First-principles data

| crystal | space group | case | method | result |
|---|---|---|---|---|
| SrHg2Ge2 | I4/mmm | - | OFR2 | DOS near E_F (about ±0.2 eV) 0.371 states/eV per atom |
| GaNbF6 | R-3 | - | r2SCAN | volume per atom 17.6 Å3/atom |
| Al1 Ni1 | R3̄ | - | r2SCAN | lightness (L*) 74; CIE 1976 a* coordinate 1; yellowness (b*) -1; CIELAB chroma C* 1 |
| Sc8GeP3Se4 | R-3m | - | r2SCAN | V_zz(Ge) -0.10 ×10²¹ V/m²; quadrupole asymmetry parameter for germanium 0.00; absolute value of eQV_zz/h at the germanium nucleus 0.459 MHz; highest nuclear quadrupole resonance frequency of germanium 0.077 MHz; V_zz(P) 0.17 ×10²¹ V/m²; quadrupole asymmetry parameter for phosphorus 0.60 |
| Al1 C1 Er3 | Pm3̄m | - | HSE06 | n_i at room temperature 1.2e+20 cm^-3; n_i at 600 K 1.6e+20 cm^-3; n_i at 900 K 2.3e+20 cm^-3 |
| Al2MoO6 | P42/mnm | at 300 K | r2SCAN | 100 × F_cubic/F_harmonic at classical thermal displacements 13; percentage contribution of four-phonon processes to the scattering of heat-carrying phonons 5; percentage of κ_lat carried by phonon coherences 7 |
| rhombohedral LaAlO₃ | R3̄c | La 3d level, reference: fcc lanthanum, in space group 225 | r2SCAN | initial-state contribution to the binding energy shift -3.06 eV; final-state relaxation component of ΔBE 3.77 eV |
| As1 Ba1 Ca1 Mg1 P1 | Cmc2₁ | K-on-Ba substitution (KBa), at the defect's most favorable μ limit | r2SCAN+rVV10 with HSE06 band edges | ΔE_f(q = 0) with the Fermi energy at the VBM 0.86 eV; ΔE_f(q = -1) with the Fermi energy at the VBM 0.89 eV |
| Ca1 Ga2 O4 | Pna2₁ | - | r2SCAN | electron effective mass m_n* (density of states) 0.37 m₀; effective density of states in the conduction band at room temperature 5.7e+18 cm^-3; splitting between the lowest and second-lowest conduction bands 1.69 eV; effective mass (holes) 14 m₀; hole DOS mass m_dh 15 m₀; valence band effective density of states N_v at room temperature 1.4e+21 cm^-3 |
| NiWTe | P3m1 | - | BEEF-vdW | lowest ω_opt(Γ) (< 0 if imaginary) 99.94 cm-1 |
| K6 P5 Zn1 | Pmmn | - | r2SCAN+rVV10 | number of electrons in occupied 3p states per K atom 6.0; normalized first moment of the occupied K 3p projected density of states about E_F -15.08 eV; number of electrons in occupied 3d states per Zn atom 10; normalized first moment of the occupied Zn 3d projected density of states about E_F -7.24 eV; number of electrons in occupied 3p states per P atom 4.2; normalized first moment of the occupied P 3p projected density of states about E_F -2.63 eV |
| Sb1 Sr2 | I4/mmm | (001) surface plane, Sr-terminated, with Sb beneath | r2SCAN+rVV10 | electron work function 1.91 eV |
| F6 In1 Ta1 | Fm3̄m | - | HSE06+BSE | binding energy of the lowest Q = 0 exciton 1.817 eV; optical gap (lowest bright exciton) 3.428 eV; index of refraction at 589 nm (excitons included) 1.652 |
| Be2 C3 Ti2 | R3̄m | - | phonons alone in r2SCAN, at 300 K | mean free path of conduction electrons at room temperature with the r2SCAN meta-GGA 22.7 nm |
| rhombohedral Al4C3 | R-3m | B on C's site, site 3a at 0 0 0, in the growth that favours it most | r2SCAN with HSE06 band edges | ΔE_f(q = 0) with the Fermi energy at the VBM 1.09 eV; ΔE_f(q = -1) with the Fermi energy at the VBM 1.18 eV |
| film of orthorhombic ZnSiN₂(120) on layered LiNbO₂(0001) | - | - | r2SCAN+rVV10 | separation work 1.41 J/m²; shortest film–substrate distance 2.05 Å; interface dipole 2.03 eV |